{"compound": "AlGaNAs", "space_group": "P3m1, #156", "system": "pressurized to 9 GPa", "method": "DFT-PBEsol", "remark": "doubtful", "resistivity times mean free path, ρλ (along c) [10⁻¹⁶ Ω m²]": 74.40}
{"compound": "Nb12As4O", "space_group": "I-42m", "system": "no spin", "method": "DFT-r2SCAN", "formation energy [eV per atom]": -0.54}
{"compound": "melt-quenched amorphous Hf0.59Al0.29Zr0.12O1.855", "method": "r²SCAN+rVV10", "remark": "a learned potential made the glass; this method failed its lab check; its conductivities tend to be low", "Allen-Feldman thermal conductivity (600 K) [W/(m K)]": 1.04}
{"compound": "FeZr3F15", "space_group": "R-3c", "system": "at 600 K", "method": "r²SCAN+U", "frequency below which heat is carried (50%) [cm-1]": 68, "frequency below which heat is carried (90%) [cm-1]": 226}
{"compound": "interface of KNbO3 with SrHfO3, pseudomorphic on KNbO3(001)", "method": "a dielectric-dependent hybrid+SOC", "remark": "this method failed a lab check: barrier for electrons", "electron barrier from the first layer into the second [eV]": 3.054}
{"compound": "melt-quenched amorphous Ag15As15Sb20Se50", "method": "r²SCAN+rVV10", "remark": "a learned potential made the glass; this method failed its lab check; its conductivities tend to be low", "Allen-Feldman thermal conductivity (600 K) [W/(m K)]": 0.176}
{"compound": "YPd2F8 (yttrium palladium fluoride)", "space_group": "C2/m, #12", "method": "DFT-r2SCAN", "remark": "has imaginary modes; may be too low, without LO-TO splitting", "highest phonon frequency [cm-1]": 619}
{"compound": "SnZnP4O12", "space_group": "C2/c, #15", "method": "DFT-r2SCAN", "field gradient Vzz (Zn) [×10²¹ V/m²]": -2.68, "field gradient's asymmetry (Zn)": 0.83, "quadrupole coupling size (Zn) [MHz]": 7.92, "highest NQR line (Zn) [MHz]": 2.16, "field gradient Vzz (Sn) [×10²¹ V/m²]": 4.80, "field gradient's asymmetry (Sn)": 0.45}
{"compound": "beta-ZnCePO", "method": "DFT-r2SCAN", "magnetic moment [μB per atom]": 0.00}
{"compound": "Li3Sc3HfS8 (lithium scandium hafnium sulfide)", "space_group": "R-3m, #166", "method": "DFT-r2SCAN", "electron density of states mass [m_e]": 0.76, "effective density of conduction states at 300 K [per cm³]": 1.7e+19, "distance to the next conduction band [eV]": 0.06, "hole mass [m_e]": 0.77, "hole density of states mass [m_e]": 2.1, "effective density of valence states at 300 K [per cm³]": 7.5e+19}
{"compound": "V2MnSi6 (vanadium manganese silicide)", "space_group": "C222, #21", "method": "DFT-r2SCAN", "volume [Å³ per atom]": 12.1}
{"compound": "Ag2PbRuCl8", "space_group": "P-1", "method": "r²SCAN+rVV10", "magnetic moment [μB per atom]": 0.00}